DFT results

Ag2BiV3S6 (P-62m, No. 189); r2SCAN meta-GGA; log moment slope with log volume: 6.97; hydrostatic bulk modulus: 65.6 GPa